DFT results

compound; space group; functional; magnetization M [μ_B/atom]
intermetallic TiTa2; I4/mmm; PBE; 0.00
Ti3HgC; Pm-3m; PBEsol; 0.00